Simulation summary

SrCa₃AgPd₃ (Pmm2) / DFT-r2SCAN / mean Ag–neighbor distance (14 nearest neighbors): 3.352 Å